Hf₅Sn₃Se (P6₃/mcm, No. 193) by r2SCAN => interband ε2 (0.5 eV) 48, interband ε2 (0.75 eV) 50, interband ε2 (1 eV) 35, interband ε2 (1.25 eV) 25, interband ε2 (1.5 eV) 21, interband ε2 (2 eV) 19
RhPdAgSn (F-43m) by r2SCAN => interband ε2 (0.5 eV) 41, interband ε2 (0.75 eV) 18, interband ε2 (1 eV) 13, interband ε2 (1.25 eV) 13, interband ε2 (1.5 eV) 13, interband ε2 (2 eV) 13
RhAg₂Zn₅ (I4/mmm, No. 139) by r2SCAN => interband ε2 (0.5 eV) 44, interband ε2 (0.75 eV) 41, interband ε2 (1 eV) 29, interband ε2 (1.25 eV) 20, interband ε2 (1.5 eV) 20, interband ε2 (2 eV) 13
Ba₃Cu₂Si₄ (C2/m, No. 12) by r2SCAN => interband ε2 (3 eV) 11, interband ε2 (5 eV) 7.9
La₂PtCu₃Sn₄ (P-4m2, No. 115) by r2SCAN => interband ε2 (0.5 eV) 75, interband ε2 (0.75 eV) 34, interband ε2 (1 eV) 23, interband ε2 (1.25 eV) 21, interband ε2 (1.5 eV) 19, interband ε2 (2 eV) 19
Y₂NiRuGa₄ (Amm2, No. 38) by r2SCAN => interband ε2 (3 eV) 14, interband ε2 (5 eV) 9.2
SrPtAu₁₁ (C2/m, No. 12) by r2SCAN => interband ε2 (3 eV) 11, interband ε2 (5 eV) 5.4
Hf₂PtP₂ (P6₃/mmc, No. 194) by r2SCAN => interband ε2 (0.5 eV) 32, interband ε2 (0.75 eV) 36, interband ε2 (1 eV) 32, interband ε2 (1.25 eV) 30, interband ε2 (1.5 eV) 25, interband ε2 (2 eV) 21
NdSe2 (P4/nmm) by r2SCAN => interband ε2 (0.5 eV) 1.3, interband ε2 (0.75 eV) 0.51, interband ε2 (1 eV) 0.59, interband ε2 (1.25 eV) 0.79, interband ε2 (1.5 eV) 1.1, interband ε2 (2 eV) 1.6
Ba2Zn6Ga3 (P-62m) by r2SCAN => interband ε2 (0.5 eV) 86, interband ε2 (0.75 eV) 59, interband ε2 (1 eV) 38, interband ε2 (1.25 eV) 28, interband ε2 (1.5 eV) 15, interband ε2 (2 eV) 22
ScTaN₂ (P6₃/mmc, No. 194) by r2SCAN => interband ε2 (0.5 eV) 4.1, interband ε2 (0.75 eV) 3.8, interband ε2 (1 eV) 3.6, interband ε2 (1.25 eV) 4.5, interband ε2 (1.5 eV) 12, interband ε2 (2 eV) 15
ThMgSi₂ (I4₁/amd, No. 141) by r2SCAN => interband ε2 (0.5 eV) 106, interband ε2 (0.75 eV) 58, interband ε2 (1 eV) 42, interband ε2 (1.25 eV) 30, interband ε2 (1.5 eV) 24, interband ε2 (2 eV) 21